TeSe2 (P1, No. 1)
functional: r2SCAN+rVV10 and r2SCAN
remark: signs depend on the cell's orientation
piezoelectric strain coefficient (d11): 80.7 pC/N
piezoelectric strain coefficient (d12): 11.3 pC/N
piezoelectric strain coefficient (d13): -94.2 pC/N
piezoelectric strain coefficient (d14): 57.8 pC/N
piezoelectric strain coefficient (d15): -4.0 pC/N
piezoelectric strain coefficient (d16): -0.7 pC/N